| Compound | Symmetry | Method | C11 [GPa] | C12 [GPa] | C13 [GPa] | C33 [GPa] | C44 [GPa] | C14 [GPa] |
|---|---|---|---|---|---|---|---|---|
| Ba3ZnTe2O9 | P-3m1 | r2SCAN | 214 | 91.2 | 75.9 | 239 | 53.0 | 20.8 |